DFT results

optB88-vdW run on trigonal Pt2ZrS2Te4 (P3m1) finished: unit cell volume (Z = 1) = 226.3 Å³
DFT-r2SCAN run on orthorhombic ZrHf2N4 (Cmcm) finished: unit cell volume (28 atoms) = 335.4 Å³
DFT-r2SCAN run on orthorhombic Zn2Au (Cmcm) finished: unit cell volume (Z = 4) = 181.7 Å³
MACE-MPA-0 (machine-learned potential) run on trigonal RhIrSrO6 (P312) finished: unit cell volume (9 atoms) = 130.8 Å³
DFT-r2SCAN run on LiYB4 (Cmmm) finished: unit cell volume (Z = 4) = 244.8 Å³
DFT-r2SCAN run on orthorhombic CaCs2BrClI2 (Immm) finished: unit cell volume (14 atoms) = 603.3 Å³
EAM (force field) run on orthorhombic AlCu2Pt2Ti3 (Pmm2) finished: unit cell volume (Z = 1) = 123.5 Å³
DFT-r2SCAN run on tetragonal AlCuNbH (P4/nmm) finished: unit cell volume (8 atoms) = 91.92 Å³
r2SCAN+D4 run on spinel Ga2ZnO4 (Fd-3m) finished: unit cell volume (Z = 8) = 572.7 Å³
rev-vdW-DF2 run on hexagonal MoPF (P-6m2) finished: unit cell volume = 89.20 Å³, number of formula units Z = 2, volume per atom = 14.87 Å³
PET-OMat-S (machine-learned potential) run on tetragonal NaRbSe (P4/nmm) finished: unit cell volume (6 atoms) = 192.6 Å³
DFT-HSE06 run on triclinic Al7InMn3EuTe16 (P1) finished: unit cell volume = 940.0 Å³, number of atoms in the cell = 28
BEEF-vdW run on tetragonal TiCdCs2O4 (I-4) finished: unit cell volume (Z = 2) = 348.1 Å³
DFT-PBEsol run on cubic RuV7 (Im-3m) finished: unit cell volume = 206.3 Å³, number of atoms in the cell = 16, volume per atom = 12.89 Å³
DFT-PBEsol run on monoclinic W2NbTa (P2/m) finished: unit cell volume = 65.87 Å³, number of formula units Z = 1
DFT-r2SCAN run on hexagonal Hf2S (P63/mmc) finished: unit cell volume = 116.3 Å³, number of formula units Z = 2
HSEsol run on cubic WTa6Si (Pm-3) finished: unit cell volume = 135.0 Å³, number of formula units Z = 1
rev-vdW-DF2 run on trigonal Zr3HfSe6Te2 (P3m1) finished: unit cell volume = 315.5 Å³, number of formula units Z = 1, volume per atom = 26.29 Å³
DFT-HSE06 run on orthorhombic Pb3ZnO4 (Amm2) (remark: doubtful: two programs disagree under PBEsol) finished: unit cell volume = 313.7 Å³, number of formula units Z = 2
DFT-PBEsol run on PbBe2ZnSe4 (Pm) finished: unit cell volume = 174.6 Å³, number of atoms in the cell = 8
optPBE-vdW run on orthorhombic Au3Y (Pmmn) finished: unit cell volume = 163.9 Å³, number of formula units Z = 2
PET-MAD-S 1.6 (machine-learned potential) run on tetragonal CaRb2F4 (I4/mmm) finished: unit cell volume = 274.7 Å³, number of formula units Z = 2
DFT-PBEsol run on CsScTe2 (Ama2) finished: unit cell volume = 759.7 Å³, number of formula units Z = 4
DFT-PBEsol run on monoclinic Ta2Zr2CN (P2/m) finished: unit cell volume (Z = 1) = 88.10 Å³, volume per atom = 14.68 Å³
DFT-PBEsol run on Sr2YScAu4Zn4 (C2/m) finished: unit cell volume = 517.7 Å³, number of atoms in the cell = 24
r2SCAN+rVV10 run on monoclinic TmTbK2Te4 (P2/m) finished: unit cell volume = 276.2 Å³, number of atoms in the cell = 8
DFT-r2SCAN run on orthorhombic Ir2Sc7S2 (Imm2) finished: unit cell volume = 425.7 Å³, number of formula units Z = 2
DFT-r2SCAN run on tetragonal PbTe3 (P4/nmm) finished: unit cell volume (Z = 2) = 267.9 Å³, volume per atom = 33.49 Å³
DFT-r2SCAN run on CaSc2Pd2 (P4/mbm) finished: unit cell volume = 211.8 Å³, number of formula units Z = 2, volume per atom = 21.18 Å³
MACE-MPA-0 (machine-learned potential) run on HfScRu (Pmmm) finished: unit cell volume = 225.0 Å³, number of atoms in the cell = 12
DFT-r2SCAN run on hexagonal Pd3Sc7H5 (P63mc) finished: unit cell volume (30 atoms) = 444.9 Å³, volume per atom = 14.83 Å³
r2SCAN+rVV10 run on monoclinic C10H16Cl4CoN6O2 (C2/c) finished: unit cell volume (156 atoms) = 1626 Å³